Simulation summary

LAK run on tetragonal ordered In₀.₅Al₀.₅Bi (No. 122) (remark: doubtful: it includes the strain energy of another functional's geometry) finished: formation energy = -0.02 eV atom⁻¹
r²SCAN run on monoclinic ZnN₆ (No. 5) finished: formation energy = 0.40 eV atom⁻¹; vs measured: ZnN6 (phase not stated): formation enthalpy 52 kcal/mol (298.15 K)
r²SCAN run on Rb2NpRu3O12 (P2) finished: formation energy = -1.67 eV atom⁻¹
r²SCAN run on orthorhombic LiSrTa₂O₇H (No. 40) finished: formation energy = -2.87 eV atom⁻¹
r²SCAN run on monoclinic Pr₂SiO₄Te finished: formation energy = -3.15 eV atom⁻¹
HSE06 run on trigonal SnTaHf₂S₈ (No. 156) (remark: doubtful: it includes the strain energy of another functional's geometry) finished: formation energy = -1.23 eV atom⁻¹
r²SCAN run on cubic PtNiZrSc (No. 216) finished: formation energy = -0.78 eV atom⁻¹
HSE06 run on Sc2PbHfO6 (R3) finished: formation energy = -3.09 eV atom⁻¹